| compound | space group | case | method | result |
|---|---|---|---|---|
| Zr2Ge | I4/mcm, no. 140 | - | BEEF-vdW | electronic density of states near the Fermi level (within about 0.2 eV) 0.506 states/eV per atom; modulus of rigidity (Hill average) 85.19 GPa; VRH Young's modulus 207.0 GPa; elastic modulus C11 219.3 GPa; elastic modulus C12 69.93 GPa; elastic modulus C13 71.22 GPa |
| HgBeS2 | I-42d, no. 122 | S-on-Hg antisite (SHg) | DFT-HSE06 | ε(+/0) − E_v 0.51 eV; E_c − ε(+/0) 1.98 eV; ε(0/-) − E_v 1.83 eV; E_c − ε(0/-) 0.66 eV; ε(-/2-) − E_v 1.97 eV; E_c − ε(-/2-) 0.52 eV |
| MgWN2 | P63/mmc | - | r2SCAN+SOC | mean atomic volume 9.7 Å^3/atom |
| In7GeIrO8 | F-43m, no. 216 | - | DFT-HSE06 | high-frequency dielectric constant 6.13; n 2.48; Δn 0.000; normal-incidence reflectance below the band gap 0.180; electronic polarizability 39.5 Å³ per formula unit |
| RbTl2NbSe4 | I-42m, no. 121 | - | AM05 | ΔE_f -0.71 eV atom⁻¹ |
| CuSiAsS | R3m, no. 160 | - | DFT-r2SCAN | C11 154 GPa; C12 57.9 GPa; C13 41.4 GPa; C33 170 GPa; C44 39.1 GPa; C14 -12.3 GPa |
| Cd5Be2Se2Te5 | R3m, no. 160 | - | DFT-r2SCAN | mean atomic volume 29.9 Å^3/atom |
| Y2RhPt | Fm-3m, no. 225 | - | DFT-r2SCAN | 400–700 nm absorption cross section per volume of a sphere in water in the small-particle limit 28 μm²/μm³; 700–1350 nm absorption cross section per volume of a sphere in water in the small-particle limit 5.7 μm²/μm³ |